Calculated properties

## bcc Nb
r2SCAN meta-GGA results
Poisson's ratio (μ): 0.44
calculated density: 8.57 g/cm³
B: 176 GPa
universal anisotropy index A^U: 3.6
B/G: 7.36
P-wave velocity V_P: 4.93 km s⁻¹
measured: Poisson's ratio = 0.397 (293 K, isotropic aggregate), density = 8.57 g/cm³ (at STP), bulk modulus = 170.2 GPa (300 K), longitudinal speed of sound = 4.92 km/s (polycrystal, 293 K)